r2SCAN meta-GGA run on diamond cubic silicon, Pt_Si-C_Si complex finished: complex binding energy for C_Si (q = 0) + Pt_Si (q = 0) -> (C_Si-Pt_Si) (q = 0) (isolated defects minus complex) = 0.61 eV, complex binding energy for C_Si (q = 0) + Pt_Si (q = -1) -> (C_Si-Pt_Si) (q = -1) (isolated defects minus complex) = 0.52 eV
r2SCAN meta-GGA run on indium gallium zinc oxide (R3m, #160) (remark: signs depend on the cell's orientation) finished: second harmonic generation (SHG) coefficient d31 = -2.08 pm/V, second harmonic generation (SHG) coefficient d33 = 0.63 pm/V, second harmonic generation (SHG) coefficient d22 = -0.45 pm/V
HSE06 hybrid DFT run on NbVW (P-3m1, #164), under +5.4% shear between [0001] and [1-100] finished: theoretical energy gap = 0.00 eV
GGA-PBEsol run on Al7As2Sb5 (R3m, #160) finished: lowest q = 0 optical phonon frequency ν_opt (minus sign if imaginary) = 30.75 1/cm